First-principles data

[r2SCAN+rVV10] tetragonal Ba2Ag3InBi4 [P-4m2, no. 115]: ħω_p = 4.13 eV, vF,rms = 9.34 ×10⁵ m/s, electrical resistivity times electron MFP = 28.2 ×10⁻¹⁶ Ω m², smallest principal plasma frequency = 0.48 eV, max. plasma freq. = 5.05 eV, resistivity scaling figure of merit ρλ for the best axis = 19.0 ×10⁻¹⁶ Ω m²
[WC] orthorhombic Cd4HgS4Te [Imm2, no. 44]: enthalpy of formation = -0.50 eV per atom
[r2SCAN + spin-orbit coupling] tetragonal SrMg2Bi2 [I4/mmm, no. 139]: spin splitting of the valence band = 0.00 meV, valence-band linear Rashba/Dresselhaus spin-splitting coefficient = 0.00 eV Å, spin-splitting energy ΔE (CB) = 0.00 meV, spin-splitting coefficient α for conduction electrons = 0.00 eV Å
[r²SCAN] perovskite ErGaO3: G-modulus = 97 GPa, Young modulus = 252 GPa
[r²SCAN] tetragonal Ta2Ru3Zn [P4/mmm, no. 123]: ħω_p = 2.68 eV, vF,rms = 3.83 ×10⁵ m/s, electrical resistivity times electron MFP = 32.1 ×10⁻¹⁶ Ω m², smallest principal plasma frequency = 0.72 eV, max. plasma freq. = 3.24 eV, resistivity scaling figure of merit ρλ for the best axis = 22.5 ×10⁻¹⁶ Ω m²
[r2SCAN+U] monoclinic NaIn2MoF8 [C2/m, no. 12]: E above hull = 24 meV atom⁻¹, mass density = 4.41 g/cc
[r²SCAN] orthorhombic MoCr5 [Cmmm, no. 65]: magnetic moment per atom = 0.02 μ_B/atom
[r2SCAN+U] Rb2U3NbO12 [C2/m]: density of states effective mass for electrons = 21 m₀, effective density of states in the conduction band at 300 K = 2.5e+21 cm^-3, splitting between the lowest CB and the next like-spin CB = 0.00 eV, hole DOS effective mass = 21 m₀, effective DOS Nv (T = 300 K) = 2.4e+21 cm^-3, VB1–VB2 splitting in the spin channel of the VBM = 0.98 eV
[TASK] trigonal Cs4Sn3PbSb4 [P3m1, no. 156], -1.6% biaxial strain in the (10-10) plane: calculated energy band gap = 0.70 eV
[r²SCAN] triclinic Ag2Pd2AuSn [P1, no. 1]: average distance between Pd and its 12 nearest neighbours = 2.890 Å
[r²SCAN] tetragonal Na5ErMo4O16 [I4_1/a, no. 88], at 300 K: force from third-order IFCs as % of that from second-order IFCs at classical thermal displacements = 15, percent 4-phonon contribution to τ⁻¹ of heat-carrying phonons = 9, coherence contribution to lattice thermal conductivity in percent = 31
[HSE06 + spin-orbit coupling] orthorhombic TiS5 [Cmcm, no. 63], hole-type charge carriers: thermopower at 900 K for a doping level of 1e+18 cm⁻³ = -17 uV/K, thermopower at 900 K for a doping level of 1e+19 cm⁻³ = 6 uV/K, thermopower at 900 K for a doping level of 1e+20 cm⁻³ = 77 uV/K
[HSE06] C12H10CrO6 [P21]: calculated energy band gap = 3.22 eV
[r2SCAN+rVV10 with HSE06 band edges] hexagonal HfB2(11-20) on top of tetragonal Cu2ZnGeSe4(001) (remark: this method failed a lab check: a barrier's change between two metals on one substrate): φBn = 0.37 eV, φBp = 0.42 eV
[r2SCAN+rVV10] amorphous Hf0.5Zr0.34Al0.16O1.326N0.396 (remark: a learned potential made the glass): harmonic cV at 500 K = 0.397 J/(g K), harmonic cV at 600 K = 0.412 J/(g K)
[r²SCAN] cubic Co2AlGe [Fm-3m, no. 225], Si replacing Al, 1 in 8: a-axis length = 5.682 Å, avg. dopant–NN distance (8 neighbors) = 2.391 Å, atomic volume change ΔΩ/Ω0 = -0.297 %